Computed values

CdF₆ScTl (No. 149) was studied in r2SCANh, where its conventional cell volume equals 165.8 Å³, its number of atoms in the cell equals 9 and its volume per atom equals 18.42 Å³.
Within r2SCAN+rVV10, INdPt (No. 164) is found to have a conventional cell volume of 187.7 Å³, a number of atoms in the cell of 6 and a volume per atom of 31.28 Å³.
Within PBEsol, HgIn₂P₄Sn (No. 82) is found to have a conventional cell volume of 403.4 Å³, a number of formula units Z of 2 and a volume per atom of 25.21 Å³.
Within PET-OMat-S (machine-learned potential), GaScO3 (R-3c) is found to have a conventional cell volume (hexagonal axes) of 359.1 Å³ and a number of formula units Z of 6.
Within PET-OMat-S (machine-learned potential), Co₃Pd₄Sn₂ (No. 12) is found to have a conventional cell volume (Z = 2) of 270.4 Å³ and a volume per atom of 15.02 Å³.
CMn₄N₂ (No. 123) was studied in r2SCAN, where its conventional cell volume equals 69.37 Å³ and its number of formula units Z equals 1.
Within CHGNet 0.3.0 (machine-learned potential), Co₂Ir₃Ti₃ (No. 189) is found to have a conventional cell volume (8 atoms) of 112.0 Å³.
Pt₃V (No. 69) was studied in HSE06, where its conventional cell volume equals 237.9 Å³ and its number of formula units Z equals 4.
CoFeLaO₆Sr (No. 146) was studied in r2SCAN, where its conventional cell volume (hexagonal axes, Z = 3) equals 338.1 Å³.
CaRuPb2O6 (R-3) was studied in r2SCAN, where its conventional cell volume (hexagonal axes) equals 413.3 Å³ and its number of atoms in the cell equals 30.
Within r2SCAN, monoclinic zinc metasilicate pyroxene is found to have a conventional cell volume (40 atoms) of 443.6 Å³.
Ca3Ag3AsP2 (P-62c) was studied in r2SCAN+D3(BJ)-ATM, where its conventional cell volume equals 361.2 Å³ and its number of formula units Z equals 2.
Cu₂InO₁₆ScW₄ (No. 5) was studied in PBEsol, where its conventional cell volume equals 547.2 Å³ and its number of atoms in the cell equals 48.
CuGaO₆Sn₂ (No. 146) was studied in MACE-MPA-0 (machine-learned potential), where its conventional cell volume (hexagonal axes, 30 atoms) equals 352.7 Å³.
Within BEEF-vdW, Ta5W (P2/m) is found to have a conventional cell volume (6 atoms) of 107.6 Å³.
GaIn₃O₆ (No. 146) was studied in r2SCAN, where its conventional cell volume (hexagonal axes) equals 356.7 Å³ and its number of formula units Z equals 3.